CuNb2Si2 (No. 71) by PET-OMAD-S (machine-learned potential) → unit cell volume (Z = 2) 143.6 Å³
Ta3SnB2 (P63/mmc) by r2SCAN → unit cell volume (12 atoms) 177.5 Å³
BaSrEr2Se3S2 (Cmc21) by PBE → volume of the unit cell 1015 Å³, number of atoms in the cell 36, volume per atom 28.19 Å³
Al5Mo4Ir (No. 123) by PBEsol → unit cell volume 147.7 Å³, number of atoms in the cell 10
MgGeN2 (No. 14) by PET-OMat-S+D3(BJ) (machine-learned potential) → unit cell volume (Z = 4) 198.7 Å³
NiHf3O (No. 63) by PBEsol → conventional cell volume (Z = 4) 302.4 Å³, volume per atom 15.12 Å³
FeCuSe2 (No. 42) by r2SCAN → unit cell volume (Z = 8) 675.8 Å³
AuAg2K3Cl6 (No. 12) by PBEsol → unit-cell volume 889.5 Å³, number of formula units Z 2, volume per atom 37.06 Å³
orthorhombic MgSiN2 by LDA → unit-cell volume (Z = 4) 167.1 Å³, volume per atom 10.44 Å³
SnHf48Mg15N16 (No. 42) by r2SCAN → volume of the conventional unit cell (320 atoms) 5674 Å³, volume per atom 17.73 Å³
Cu2PbO2 (No. 15) by r2SCAN → unit cell volume 300.6 Å³, number of formula units Z 4, volume per atom 15.03 Å³
Cu3MgS2Te2 (No. 5) by PBEsol → unit cell volume 339.6 Å³, number of formula units Z 2
Bi2KRbO4 (No. 5) by HSE06 → volume of the conventional unit cell (16 atoms) 336.4 Å³, volume per atom 21.03 Å³
Hf2Te (P4/nmm) by r²SCAN+D3 → volume of the unit cell 145.6 Å³, number of formula units Z 2
CoTiSi (No. 62) by PBEsol → unit-cell volume 151.5 Å³, number of formula units Z 4
SrCsBrCl2 (No. 99) by LAK → cell volume V (5 atoms) 193.7 Å³
FePb2FrO6 (No. 6) by r²SCAN+U → cell volume (20 atoms) 405.8 Å³, volume per atom 20.29 Å³
ZrLiNaF6 (No. 149) by PBEsol → conventional cell volume 121.8 Å³, number of formula units Z 1
Co2As2O7 (No. 1) by r²SCAN+U → cell volume (Z = 1) 145.1 Å³, volume per atom 13.19 Å³
zincblende InN by HSE06 → unit-cell volume (Z = 4) 123.9 Å³
MgSn2 (C2/m) by PET-OMat-S (machine-learned potential) (remark: doubtful: it relaxed to a cell whose proportions differ from the given one's by over 8%) → volume of the conventional unit cell (Z = 2) 156.1 Å³
FePb2TaO6 (I4/m) by r2SCAN (remark: not the ground state) → unit cell volume (Z = 2) 255.3 Å³
BaHfS3 (R-3c) by r²SCAN+D3(BJ)-ATM → cell volume V (hexagonal axes, Z = 6) 733.1 Å³
AuGe4P2 (No. 12) by SG4 → conventional cell volume 266.2 Å³, number of formula units Z 2, volume per atom 19.01 Å³
Au2Pt3 (No. 164) by EAM (force field) → unit cell volume 79.36 Å³, number of atoms in the cell 5, volume per atom 15.87 Å³
InAg5 (No. 187) by optPBE-vdW → unit-cell volume (6 atoms) 115.3 Å³
IrHf (No. 123) by HSE06 → volume of the conventional unit cell (2 atoms) 34.53 Å³
LiMgAs (F-43m) by rSCAN → unit-cell volume (Z = 4) 235.1 Å³
VScB4 (No. 191) by r2SCAN → conventional cell volume 52.81 Å³, number of formula units Z 1
Ni12CuCa7O32 (No. 8) by r²SCAN+U → conventional cell volume (Z = 2) 1133 Å³
Zn2O (No. 166) by r2SCAN → unit-cell volume (hexagonal axes) 115.8 Å³, number of formula units Z 3, volume per atom 12.87 Å³
ZrTiNbN4 (Amm2) by r2SCAN → unit cell volume (Z = 4) 302.1 Å³, volume per atom 10.79 Å³